| compound | space group | case | functional | remark | result |
|---|---|---|---|---|---|
| ScNiRhCu | Pmmm, orthorhombic | - | r²SCAN | - | free-carrier plasma frequency 4.28 eV; RMS Fermi velocity 4.09 ×10⁵ m/s; ρλ 11.6 ×10⁻¹⁶ Ω m²; ħω_p,min 3.79 eV; largest principal value of ωp 4.72 eV; ρ0λ along the best axis 9.81 ×10⁻¹⁶ Ω m² |
| La4Co3C5 | C2/m | - | r²SCAN | - | shear modulus of elasticity 30.8 GPa; Young's modulus (Y) 83.2 GPa; Poisson's ratio 0.35; ρ 6.46 g/cm³; bulk modulus −V(∂P/∂V) 89.3 GPa; universal anisotropy index A^U 2.1 |
| Cu2HgSiTe2Se2 | Fmm2, orthorhombic | (111)-oriented surface, terminated by a half-occupied layer of Hg, with Se beneath, from the bulk band edges | HSE06 | - | surface ionization potential 5.31 eV |
| Ti4NiZn3 | P4/mmm, tetragonal | - | r²SCAN | - | shear modulus of elasticity 48.9 GPa; Young's modulus (Y) 130 GPa; Poisson's ratio 0.33; ρ 6.20 g/cm³; bulk modulus −V(∂P/∂V) 124 GPa; universal anisotropy index A^U 5.5 |
| Ba4LaZr3O12 | Im-3m, cubic | - | r²SCAN | - | imaginary part of the interband dielectric function at 3 eV 0.04; imaginary part of the interband dielectric function at 5 eV 1.2 |
| SrRuO3 | I4/mcm, tetragonal | Ge_O (6-fold site), 1 in 24 | BLYP | doubtful: it includes the strain energy of another functional's geometry | substitution energy 6.06 eV |
| La2HfCo | Pnma, orthorhombic | - | r²SCAN | - | spectral width of the hyperbolic regime 0.00 eV; mean ε2 over 800–2500 nm (interband only, no Drude term) 55 |
| Cs3NaCr2Br9 | P-3m1, trigonal | - | r²SCAN+U+rVV10 shifted to the HSE06 gap | - | n⊥c (λ = 589 nm) 2.10; refractive index n in the crystallographic c direction at λ = 589 nm 1.93 |
| ordered AgGaTe1.5Se0.5 | C2, monoclinic | (110)-oriented surface, Ag-terminated, with Te beneath, from the bulk band edges | HSE06 | - | surface ionization potential 5.27 eV |
| Hf3ScTi4As4 | I4mm, tetragonal | on the lattice of Hf3ScTi4P4 | MACE-MPA-0 (machine-learned potential) | - | lowest optical phonon frequency at Γ (imaginary shown as negative) 91.32 cm⁻¹ |
| Li2Mn2GeO5 | P2_1, monoclinic | (101)-oriented surface | r²SCAN | - | γ_surf 0.92 J m-2 |
| RbK2In3Br6 | C2/m | - | HSE06 | - | calculated direct band gap 3.39 eV; calculated electronic band gap Eg with SOC included 3.33 eV |